Q: What does DFT (r2SCAN) give for Ba5Ca2 (space group C2/c)?
A: The average volume per atom is 59.2 Å³/atom.

Q: What does DFT (r2SCAN) give for Ag2MgSnS4 (space group I-4)?
A: The ω_max is 384 cm⁻¹, the highest Γ-point LO phonon wavenumber is 384 cm⁻¹, the ⟨ω_ph⟩ is 187 cm⁻¹, the first-moment Debye temperature is 359 K, the maximum phonon gap width Δω_max is 28 cm⁻¹ and the phonon zero-point energy E_ZP is 34.8 meV/atom.

Q: What does DFT (r2SCAN) give for Y3NiPd2In3 (space group P-62m)?
A: The In quadrupolar coupling magnitude is 59.4 MHz and the highest-frequency In NQR line is 9.74 MHz.

Task: estimate the rev-vdW-DF2 result for joséite-B (Bi4Te2S).
Answer: theoretical band gap 0.00 eV

Task: estimate the PET-OMat-S (machine-learned potential) result for BaMgPd2Zn2 (space group P-3m1) ((11-20) in-plane biaxial strain of -0.5%).
Answer: E(ε) − E(0) 0.251 meV/atom and average of the two in-plane principal stresses (tension taken as positive) -0.376 GPa

Task: estimate the r2SCAN+rVV10 result for C4O2SCl4 (space group C2/c).
Answer: C 2p electron count per atom (filled states) 2.4, mean energy of the filled carbon 2p states measured from the valence band edge -5.44 eV, O 2p electron count per atom (filled states) 4.7, mean energy of the filled oxygen 2p states measured from the valence band edge -4.01 eV, S 3p electron count per atom (filled states) 1.6 and mean energy of the filled sulfur 3p states measured from the valence band edge -7.62 eV

Task: estimate the r2SCAN+rVV10 result for PtF4(110) [Fdd2] deposited on WSe2(0001) [P63/mmc].
Answer: work of separation W_sep 0.393 J m⁻², closest atomic contact across the interface 2.75 angstrom and interfacial dipole energy 3.68 eV

Task: estimate the DFT (r2SCAN) result for the (10-10) facet of CsBr (space group P63/mmc) (12.9 Å thick film).
Answer: surface electron affinity (EA) 0.47 eV